Simulation summary

Y<sub>3</sub>Al<sub>5</sub>S<sub>12</sub> in Ia-3d, No. 230 by r2SCAN meta-GGA → B<sub>0</sub> 84 GPa
LaTiIr2Al in I-4m2 by r2SCAN meta-GGA → stiffness coefficient c<sub>11</sub> 171 GPa, stiffness coefficient c<sub>12</sub> 122 GPa, stiffness coefficient c<sub>13</sub> 124 GPa, stiffness coefficient c<sub>33</sub> 190 GPa, stiffness coefficient c<sub>44</sub> 11.9 GPa, stiffness coefficient c<sub>66</sub> 39.3 GPa
La<sub>2</sub>RuIn<sub>8</sub> in P4/mmm, No. 123 by r2SCAN meta-GGA → principal component of the electric field gradient at the lanthanum site -0.17 ×10²¹ V/m², electric field gradient asymmetry η at the lanthanum nucleus 0.00, abs(C<sub>Q</sub>) for La 0.847 MHz, highest La NQR frequency 0.182 MHz, principal component of the electric field gradient at the ruthenium site -1.43 ×10²¹ V/m², electric field gradient asymmetry η at the ruthenium nucleus 0.00
LiZrNO in P-6m2 by DFT-LDA → effective mass of electrons 0.51 m0